Calculated properties

With r²SCAN, we obtain for HfZrTiNiPd3As4 (space group Pm) an E_above_hull of 17 meV/atom, a cohesive energy of 4.94 eV atom⁻¹, a density of states at the Fermi level of 0.10 per eV per atom, a band-structure Sommerfeld coefficient γ_band of 2.8 mJ/(mol K²), a ρ_calc of 8.79 g/cm^3 and a ΔHf (incl. SOC) of -0.829 eV atom⁻¹.

Calculations on rhombohedral ZnGa₁₂Al₇ (space group R3̄, no. 148) with r²SCAN yield an E_above_hull of 123 meV/atom, a cohesive energy of 2.91 eV atom⁻¹, a density of states at the Fermi level of 0.36 per eV per atom, a band-structure Sommerfeld coefficient γ_band of 17.0 mJ/(mol K²) and a ρ_calc of 5.10 g/cm^3.